DFT results

- Mg$_{2}$BrCl$_{3}$ [R-3m, no. 166], Ni$_{\mathrm{Mg}}$ defect, 9e Wyckoff site, (x, y, z) = (0.5, 0, 0): r2SCAN+rVV10 with HSE06 band edges emission width at 300 K (hole capture at charge -1) 0.52 eV
- inverse spinel MgGa$_{2}$O$_{4}$ [Imma, no. 74], Mg$_{\mathrm{Ga}}$ defect, 4a (0, 0, 0): r2SCAN with HSE06 band edges (remark: further charges may be stable) emission width at 300 K (electron capture at charge 0) 0.69 eV
- Sr$_{5}$Al$_{2}$Sb$_{6}$ [Pnma, no. 62], Sn$_{\mathrm{Sb}}$ defect, 4c site (0.5, 0.25, 0.91): r2SCAN+rVV10 with HSE06 band edges emission width at 300 K (electron capture at charge 0) 0.23 eV
- ceria (CeO$_{2}$) [Fm-3m, no. 225], Zn$_{\mathrm{i}}$ defect: HSE (remark: further charges may be stable) emission width at 300 K (hole capture at charge +1) 0.53 eV
- ilmenite-type MgSiO$_{3}$, F$_{\mathrm{O}}$ defect: r2SCAN with HSE06 band edges emission width at 300 K (hole capture at charge -1) 1.05 eV
- Bi$_{2}$O$_{3}$ [P2$_{1}$/c, no. 14], V$_{\mathrm{O}}$ defect, 4e Wyckoff site, (x, y, z) = (0.22, 0.56, 0.57): r2SCAN with HSE06 band edges emission width at 300 K (hole capture at charge 0) 0.53 eV
- antifluorite Na2Se [Fm-3m], O on Se's site: r2SCAN+rVV10 with HSE06 band edges emission width at 300 K (electron capture at charge +1) 0.50 eV
- BaGa$_{2}$As$_{2}$ [P2$_{1}$/c, no. 14], S$_{\mathrm{As}}$ defect, 4e Wyckoff site, (x, y, z) = (0.29, 0.11, 0.97): r2SCAN+rVV10 with HSE06 band edges (remark: further charges may be stable) emission width at 300 K (hole capture at charge -1) 0.46 eV